Calculated properties

Compound & Symmetry & Method & Result \\
\hline
Y3Ru(PO4)4 & P1 & HSEsol & cell volume 261.8 Å³; number of formula units Z 1; volume per atom 10.91 Å³ \\
Nb4VGe3 & I4/mcm & r2SCAN & cell volume (Z = 4) 512.0 Å³ \\